First-principles data

Calculations on AuCr4S8 (space group F-43m) with DFT-r2SCAN yield a 450 nm reflectance of 35 %, a 550 nm reflectance of 29 %, a 633 nm reflectance of 24 % and a 650 nm reflectance of 22 %.
With DFT-r2SCAN, we obtain for TaVCo2 (space group P4/mmm) a 450 nm reflectance of 55 %, a 550 nm reflectance of 51 %, a 633 nm reflectance of 50 % and a 650 nm reflectance of 50 %.